Simulation summary

Compound & Space group & Method & Remark & Result \\
\hline
AgAl3PtRu & Amm2 & BLYP & - & unit cell volume (12 atoms) 192.5 Å³ \\
Ge & I4/mmm & r2SCAN-L & - & conventional cell volume 38.68 Å³; number of atoms in the cell 2 \\
Pd3Te2 & R32 & r2SCAN+rVV10 & - & unit cell volume (hexagonal axes) 317.1 Å³; number of atoms in the cell 15 \\
Ca2GeSb2 & Cmc21 & r2SCAN & - & cell volume 584.4 Å³; number of atoms in the cell 20 \\
CoCs2F5 & I4mm & r2SCAN & - & volume of the conventional unit cell (Z = 2) 357.0 Å³ \\
CaSnSr & Pnma & r2SCAN & - & volume of the unit cell 420.0 Å³; number of atoms in the cell 12 \\
Al16Zn13 & I-43m & r2SCAN & - & volume of the unit cell 921.6 Å³; number of formula units Z 2 \\
HfMo8 & I4/mmm & PET-OMat-S (machine-learned potential) & - & unit cell volume 293.0 Å³; number of atoms in the cell 18; volume per atom 16.28 Å³ \\
NiSiZr & F-43m & r2SCAN & - & unit cell volume 194.5 Å³; number of atoms in the cell 12 \\
MoW2 & C2/m & PET-OMat-S (machine-learned potential) & - & unit-cell volume (Z = 4) 192.5 Å³; volume per atom 16.05 Å³ \\
Al5AsN3P & C2221 & PBEsol & - & conventional cell volume 562.7 Å³; number of atoms in the cell 40 \\
Ag3O4Sb & P-43n & TM & - & volume of the conventional unit cell (Z = 2) 242.3 Å³ \\
Na2CeMnO4 & P2/m & r2SCAN+U & - & unit cell volume (8 atoms) 105.8 Å³; volume per atom 13.23 Å³ \\
BaSe2Zn & P3m1 & AM05 & - & cell volume V (Z = 1) 133.5 Å³ \\
stannite-type Cu2HgSe4Sn & - & LDA & - & conventional cell volume 376.3 Å³; number of atoms in the cell 16 \\
Cl6Mn2V & P-31m & r2SCAN+U+rVV10 & - & unit cell volume (9 atoms) 193.1 Å³ \\
Fe3GeMn3P2 & P-62m & PBE & - & cell volume 108.2 Å³; number of formula units Z 1 \\
Au2LiTl & Pmma & r2SCAN & - & conventional cell volume (8 atoms) 175.6 Å³ \\
NaCo4Be2As2 & P4/mmm & r2SCAN & - & conventional cell volume 115.1 Å³; number of formula units Z 1; volume per atom 12.79 Å³ \\
Ba2Y2O5 & P21/c & r2SCAN & doubtful: the cell's symmetry or starting geometry may have kept it from a lower structure & cell volume (Z = 2) 444.1 Å³; volume per atom 24.67 Å³ \\
KOs2O6 & C2/m & PBE & - & unit cell volume 273.2 Å³; number of atoms in the cell 18; volume per atom 15.18 Å³ \\
Mg2ZrSnO6 & R3 & PBEsol & - & unit cell volume (hexagonal axes) 340.1 Å³; number of atoms in the cell 30; volume per atom 11.34 Å³ \\
GaAlN2 & P3m1 & PBEsol & - & conventional cell volume (4 atoms) 43.77 Å³; volume per atom 10.94 Å³ \\
AlCuSe4Si & I-4 & HSE06+D3 & - & unit cell volume (14 atoms) 309.5 Å³; volume per atom 22.11 Å³ \\
Ba2V2O7 (barium pyrovanadate) & P-1 & r2SCAN+U & - & cell volume V 721.6 Å³; number of formula units Z 4 \\
AsGe5 & C2/m & r2SCAN & - & unit cell volume (Z = 2) 233.0 Å³ \\
CdHgMgTe3 & Cm & PET-MAD-S 1.6+D3(BJ) (machine-learned potential) & - & volume of the conventional unit cell 409.2 Å³; number of formula units Z 2 \\
Mg4SnSiO8 & P3m1 & LDA & - & volume of the unit cell 153.9 Å³; number of formula units Z 1 \\
HfO8Ti2V & Cmm2 & PBE & - & unit cell volume 264.9 Å³; number of formula units Z 2 \\
PbSn3Te4 & Cmmm & PBEsol & - & cell volume V (16 atoms) 506.9 Å³; volume per atom 31.68 Å³ \\
Li4O5Te & P-1 & r2SCAN & - & volume of the unit cell (20 atoms) 182.2 Å³ \\
CrFTe2 & R-3m & PET-OMat-S (machine-learned potential) & - & unit-cell volume (hexagonal axes, 12 atoms) 341.9 Å³; volume per atom 28.49 Å³ \\